Simulation summary

Ba2Sr4Te5S (P-1) by MACE-MPA-0 (machine-learned potential) → cell volume (Z = 1) 460.8 Å³, volume per atom 38.40 Å³
HfWCu4 (F-43m) by HSE03 (remark: doubtful) → cell volume 338.3 Å³, number of formula units Z 4